First-principles data

1. Zr0.767Nb0.233C in #225, randomly substituted solid solution: r²SCAN atomic volume 12.6 Å3/atom
2. F-43m AlAs(100) on Fm-3m AgCl(100), fit 2: r2SCAN+rVV10 with HSE06 band edges VBM of AlAs relative to AgCl 2.23 eV, CBM of AlAs relative to AgCl 1.85 eV